DFT results

At the r2SCAN, harmonic level, hexagonal PaOs$_{2}$ [P6$_{3}$/mmc, #194] shows a lowest optical phonon at Γ (negative if imaginary) by r2SCAN of -60 cm⁻¹, a highest phonon at Γ without the LO shift by r2SCAN of 235 cm⁻¹, a lowest phonon among the waves that double the cell (negative if imaginary) by r2SCAN of -49 cm⁻¹, a most imaginary phonon (negative, or 0 if there is none) by r2SCAN of -60 cm⁻¹ and a top of the phonon spectrum by r2SCAN of 235 cm⁻¹.